Formula, Space group, expt., Functional, Spin magnetisation [T]
La2CrSbO7, Imma, -, r²SCAN + spin-orbit coupling, 0.24
HfNi5, No. 65, -, r²SCAN + spin-orbit coupling, 0.19
Fe4NiRh3, I4/mmm, -, r²SCAN + spin-orbit coupling, 1.87
CsBe2MoF8, R-3, -, r²SCAN + spin-orbit coupling, 0.19
Mn4Co11Ge5, No. 166, -, r²SCAN + spin-orbit coupling, 1.32
VCr4Mn5, P4/mmm, -, r²SCAN + spin-orbit coupling, 0.26
Ni5Cu4, I4/mmm, -, r²SCAN + spin-orbit coupling, 0.27
L12 Pd3Ag, -, -, r²SCAN + spin-orbit coupling, 0.10
MoCr2Ni9, No. 123, -, r²SCAN + spin-orbit coupling, 0.54
FeNi5, No. 12, -, r²SCAN + spin-orbit coupling, 1.17
TaNi12Ga3, P4/mmm, -, r²SCAN + spin-orbit coupling, 0.12
CoNi5, No. 38, -, r²SCAN + spin-orbit coupling, 0.99
Mn3Cr2Ge3O12, No. 230, "saturation moment per atom 0.51 μB (garnet, extrapolated to 0 K; not saturated at 60 kOe)", r²SCAN + spin-orbit coupling, 1.12
NiGaS2, No. 115, -, r²SCAN + spin-orbit coupling, 0.16
MnCoAlSi, No. 47, -, r²SCAN + spin-orbit coupling, 0.19
V6MnRu5, Immm, -, r²SCAN + spin-orbit coupling, 0.27